Calculated properties

DFT (r2SCAN) run on Sr₄NiCoFe₂O₁₂ in R3m, #160 finished: unit-cell volume (hexagonal axes) = 668.4 Å³, number of formula units Z = 3
DFT (PBEsol) run on Ni₂ZnSi in Fm3̄m, #225 finished: unit-cell volume (16 atoms) = 177.4 Å³
rVV10 run on SrPb₂O₂I₂ in C2/m, #12 finished: unit-cell volume (14 atoms) = 404.1 Å³
DFT (r2SCAN) run on Ag₂Cu₃ in I4/mmm, #139 finished: unit-cell volume = 138.0 Å³, number of formula units Z = 2
DFT (r2SCAN) run on Sc₂CoAl in P4/mmm, #123 finished: unit-cell volume = 70.65 Å³, number of atoms in the cell = 4
DFT (r2SCAN) run on MoNAs in Cmc21 finished: unit-cell volume (12 atoms) = 150.8 Å³
DFT (r2SCAN) run on LiAlH₄ in P3₁21, #152 finished: unit-cell volume (Z = 3) = 234.4 Å³, volume per atom = 13.02 Å³
DFT (PBEsol) run on LiMo6S8 in R-3 finished: unit-cell volume (hexagonal axes, 45 atoms) = 790.2 Å³, volume per atom = 17.56 Å³